First-principles data

| compound | space group | functional | remark | result |
|---|---|---|---|---|
| SrSO4 | P21/c | r2SCAN meta-GGA | - | volume of the conventional unit cell (Z = 4) 319.0 Å³; volume per atom 13.29 Å³ |
| Ru2GeSi | P21 | PET-OMat-S (machine-learned potential) | - | volume of the conventional unit cell 111.6 Å³; number of atoms in the cell 8; volume per atom 13.95 Å³ |
| Br4 Ge1 K2 | C2/m | BEEF-vdW | - | volume of the conventional unit cell 479.0 Å³; number of atoms in the cell 14; volume per atom 34.21 Å³ |
| Li1 Se3 Sr1 Y1 | C2/m | r2SCAN+rVV10 | - | volume of the conventional unit cell 605.5 Å³; number of atoms in the cell 24; volume per atom 25.23 Å³ |
| Mn2Ni2Zn | I4mm | r2SCAN meta-GGA | - | volume of the conventional unit cell 126.6 Å³; number of atoms in the cell 10 |
| Al5 P3 Sb2 | R3m | r2SCAN+D3(BJ) | - | volume of the conventional unit cell (hexagonal axes, 30 atoms) 706.3 Å³ |
| Cd2MnO4 | Pbam | r2SCAN+U | - | volume of the conventional unit cell 160.7 Å³; number of atoms in the cell 14; volume per atom 11.48 Å³ |
| In3 Sn1 | Pm3̄m | r2SCAN meta-GGA | - | volume of the conventional unit cell (Z = 1) 106.4 Å³ |
| Ag4 Ni1 Rh1 | I422 | HSE12s | - | volume of the conventional unit cell 207.5 Å³; number of atoms in the cell 12 |
| Ag1 Co1 Cu1 | P3m1 | DFT (PBEsol) | not the ground state | volume of the conventional unit cell 38.94 Å³; number of formula units Z 1; volume per atom 12.98 Å³ |
| Ir7 La2 | R3̄m | r2SCAN meta-GGA | - | volume of the conventional unit cell (hexagonal axes) 987.1 Å³; number of atoms in the cell 54; volume per atom 18.28 Å³ |
| Co8 La3 P8 Sr1 | P4/mmm | r2SCAN meta-GGA | - | volume of the conventional unit cell (20 atoms) 321.6 Å³; volume per atom 16.08 Å³ |
| rock-salt LiCl | Fm-3m | r2SCAN meta-GGA | - | volume of the conventional unit cell 134.0 Å³; number of formula units Z 4 |
| Y4RhGa12 | Im-3m | r2SCAN meta-GGA | - | volume of the conventional unit cell 627.3 Å³; number of formula units Z 2 |
| KIrSn4 | I4/mcm | r2SCAN meta-GGA | - | volume of the conventional unit cell (24 atoms) 701.5 Å³ |
| Heusler MnCo₂Sn | - | rSCAN | - | volume of the conventional unit cell (16 atoms) 209.8 Å³; volume per atom 13.11 Å³ |
| Cs1 Hf1 K1 Te3 | Cmcm | DFT (PBE) | - | volume of the conventional unit cell 1196 Å³; number of atoms in the cell 24; volume per atom 49.85 Å³ |
| MnFe2SiGe | Pm | PET-OMat-S (machine-learned potential) | - | volume of the conventional unit cell 255.3 Å³; number of atoms in the cell 20 |
| Ni1 Ti2 | Fm3̄m | AM05 | - | volume of the conventional unit cell 190.7 Å³; number of atoms in the cell 12; volume per atom 15.89 Å³ |
| Mo2 Ni1 | I4/mcm | SOGGA | - | volume of the conventional unit cell 163.5 Å³; number of atoms in the cell 12 |
| Co1 In1 La1 Y1 | Cmc2₁ | r2SCAN meta-GGA | - | volume of the conventional unit cell 404.0 Å³; number of formula units Z 4 |
| cubic perovskite CsCaCl3 | Pm-3m | r2SCAN+D4 | - | volume of the conventional unit cell 156.8 Å³; number of atoms in the cell 5 |
| Ag3 Ir1 Pt4 | P3m1 | MACE-MPA-0 (machine-learned potential) | - | volume of the conventional unit cell 130.1 Å³; number of formula units Z 1 |
| Pb2 Se3 Te3 Zr2 | Amm2 | rev-vdW-DF2 | - | volume of the conventional unit cell 650.6 Å³; number of atoms in the cell 20 |